Compound & Space group & System & Functional & Result \\
\hline
Rb$_3$V$_5$O$_{14}$ & P31m, no. 157 & at 300 K & DFT-r2SCAN & median speed (heat carriers along the best direction) 1.6 km/s \\
Ba$_3$Fe$_2$TiO$_9$ & P-3m1, no. 164 & - & r2SCAN+U & elastic constant (C11) 248 GPa; elastic constant (C12) 90.3 GPa; elastic constant (C13) 71.2 GPa; elastic constant (C33) 279 GPa; elastic constant (C44) 59.9 GPa; elastic constant (C14) -6.6 GPa \\
filled skutterudite NdOs$_4$As$_{12}$ & - & 189Os Mössbauer spectrum & DFT-r2SCAN & isomer shift against a source of ¹⁸⁹Ir (Os) 0.44 mm/s \\
BaLaZn$_4$ & P6/mmm, no. 191 & - & DFT-PBEsol & lowest optical phonon at the zone centre (negative if imaginary) 44.72 cm⁻¹ \\
RbTl$_2$PuI$_6$ & R3, no. 146 & - & r2SCAN+rVV10 & theoretical least direct gap 1.05 eV; theoretical band gap with spin-orbit coupling 0.89 eV \\
Fe2Pd8Pt & Immm & - & DFT-r2SCAN & theoretical band gap 0.00 eV \\
Sc$_5$Zn$_4$Al & P4/mmm, no. 123 & - & DFT-r2SCAN & bulk modulus 82 GPa \\
Pt$_2$IrS$_6$ & C2/m, no. 12 & - & r2SCAN+rVV10 & layer net moment 0.89 μB per formula unit; layer thickness between outermost nuclei 2.53 Å; layer strain when freed -0.2 %; layer spacing in the crystal 5.33 Å; shortest contact between layers 3.47 Å \\
Cs$_2$NaAlH$_6$ & R-3m, no. 166 & - & DFT-r2SCAN & mean Bader basin volume (Cs) 35.3 Å³; mean Bader basin volume (Na) 9.6 Å³; mean Bader basin volume (Al) 4.8 Å³; mean Bader basin volume (H) 12.9 Å³ \\
ZnBeTe$_2$ & Cm, no. 8 & at 300 K & r2SCAN+rVV10 & lattice thermal conductivity (a) 16 W/(m K); lattice thermal conductivity (b) 18 W/(m K); lattice thermal conductivity (c) 15 W/(m K) \\
ScPdZn3 & Pm-3m & - & DFT-r2SCAN & mean Bader basin volume (Sc) 11.4 Å³; mean Bader basin volume (Pd) 19.9 Å³; mean Bader basin volume (Zn) 16.3 Å³ \\
Ag4BiF8 & R-3m & - & DFT-r2SCAN & spin polarisation of current -100 % \\